Calculated properties

Compound, Space group, Theory, Result
scheelite-type UGeO₄, -, DFT-HSE06, maximum absolute local magnetic moment on U (atomic-sphere integration) 1.71 μB
Sr₁₀CuFe₄O₂₀, "I4/m, #87", DFT-HSE06, maximum absolute local magnetic moment on Fe (atomic-sphere integration) 3.26 μB; maximum absolute local magnetic moment on Cu (atomic-sphere integration) 0.96 μB; maximum absolute local magnetic moment on O (atomic-sphere integration) 0.13 μB
TlNiMo₂O₈, "P3̄m1, #164", DFT-HSE06, maximum absolute local magnetic moment on Ni (atomic-sphere integration) 1.74 μB; maximum absolute local magnetic moment on Tl (atomic-sphere integration) 0.24 μB; maximum absolute local magnetic moment on O (atomic-sphere integration) 0.10 μB
CrRhCl₆, "C2, #5", DFT-HSE06, maximum absolute local magnetic moment on Cr (atomic-sphere integration) 2.76 μB
Ba₆Co₅O₁₅, "P1, #1", DFT-HSE06, maximum absolute local magnetic moment on Co (atomic-sphere integration) 2.98 μB; maximum absolute local magnetic moment on O (atomic-sphere integration) 0.23 μB
Sr₁₈Co₁₂O₃₅, "P1, #1", DFT-HSE06, maximum absolute local magnetic moment on Co (atomic-sphere integration) 2.89 μB; maximum absolute local magnetic moment on O (atomic-sphere integration) 0.21 μB
Ca5Y3Mn3Ti5O24, P1, DFT-HSE06, maximum absolute local magnetic moment on Mn (atomic-sphere integration) 3.33 μB
C₁₆H₂₀Cl₂CuN₄O₁₀, "P1̄, #2", DFT-HSE06, maximum absolute local magnetic moment on Cu (atomic-sphere integration) 0.73 μB
Sr₂PaH₈, "Immm, #71", DFT-HSE06, maximum absolute local magnetic moment on Pa (atomic-sphere integration) 0.77 μB
Sr₃AcFe₂O₈, "Amm2, #38", DFT-HSE06, maximum absolute local magnetic moment on Fe (atomic-sphere integration) 3.79 μB; maximum absolute local magnetic moment on O (atomic-sphere integration) 0.12 μB
CuAl2Br8, C2/m, DFT-HSE06, maximum absolute local magnetic moment on Cu (atomic-sphere integration) 0.57 μB
Sr2MnHfO6, P4/mmm, DFT-HSE06, maximum absolute local magnetic moment on Mn (atomic-sphere integration) 2.59 μB
RbNa2Fe3(P2O7)2Cl, C2/c, DFT-HSE06, maximum absolute local magnetic moment on Fe (atomic-sphere integration) 3.46 μB
CdCoPuO6, P-31c, DFT-HSE06, maximum absolute local magnetic moment on Pu (atomic-sphere integration) 1.37 μB; maximum absolute local magnetic moment on O (atomic-sphere integration) 0.10 μB
Mg₂TiO₂(BO₃), "Pbam, #55", DFT-HSE06, maximum absolute local magnetic moment on Ti (atomic-sphere integration) 0.69 μB